crystal, symmetry, system, functional, result
lithium cobalt chromium oxide LiCoCrO4, #76, -, r2SCAN, "maximum local magnetic moment 1.87 μB; magnetic polarization J 0.36 T; magnitude of the spin polarization at the Fermi level 100 %; lowest energy among non-FM spin configurations, referenced to FM 9.1 meV per magnetic atom"
AlB2-type ScB2, #191, +0.75% shear strain between [11-20] and [1-100], r2SCAN, DOS near EF (about ±0.2 eV) 0.281 states/eV per atom; Fermi-surface average of vF 6.306 10⁵ m/s; ħω_p (directional average) 5.605 eV; orientationally averaged ρλ figure of merit 10.45 10⁻¹⁶ Ω m²; strain energy 0.415 meV per atom; τ_shear 1.760 GPa
calcium tin selenide Ca3SnSe4, #123, -, HSE06, computed smallest direct gap 0.65 eV
KBaZrNbO6, F-43m, -, PBEsol, εs 118
Ru-Rh-Al compound RuRhAl2, #123, -, PBEsol, bulk modulus K 217 GPa
NaGeTe, #129, -, r2SCAN, net magnetic moment μ 0.0 Bohr magnetons per atom
Co2SiSe4, #82, -, r²SCAN+rVV10, ΔEf -0.4 eV atom⁻¹
Ca2GeAsCl5, #156, -, r²SCAN+rVV10, crystallographic density Dx 2.76 g/cm³; ΔE vs. competing phases 53 meV per atom; cohesive energy of the solid 4.00 eV atom⁻¹
CuNi(BO3)F, #7, -, r²SCAN+U, computed smallest direct gap 1.21 eV
calcium lutetium oxide CaLu2O4, #62, -, DD-r²SCANH with spin-orbit coupling, computed band gap 6.4 eV
B2AlN3, #156, -, PBEsol, computed band gap 2.8 eV
rubidium vanadium selenide RbVSe2, #2, -, r²SCAN+rVV10, crystallographic density Dx 4.03 g/cm³; ΔE vs. competing phases 65 meV per atom; cohesive energy of the solid 3.93 eV atom⁻¹